compound  space group  theory  result
ordered Cd$_{0.2}$Hg$_{0.4}$Zn$_{0.4}$Se  I$\bar{4}$m2  r2SCAN meta-GGA  unit cell volume (20 atoms) 530.2 Å³; volume per atom 26.51 Å³
Bi3Sb2Se  C2/m  r2SCAN+rVV10  cell volume 365.1 Å³; number of formula units Z 2
TaCo$_3$  P6$_3$/mmc  r2SCAN meta-GGA  volume of the unit cell (16 atoms) 189.6 Å³; volume per atom 11.85 Å³
Zr$_6$PtSn  Pm$\bar{3}$  r2SCAN meta-GGA  volume of the conventional unit cell 168.8 Å³; number of atoms in the cell 8; volume per atom 21.10 Å³